Calculated properties

With DFT-PBE, we obtain for Hf2ZrNbTi4Si8 [Pmm2] a unit cell volume of 255.5 Å³ and a number of formula units Z of 1. Calculations on LuHBr2 [P6_3/mmc] with PET-OMAD-S+D3(BJ) (machine-learned potential) yield a unit cell volume of 154.0 Å³, a number of atoms in the cell of 8 and a volume per atom of 19.25 Å³.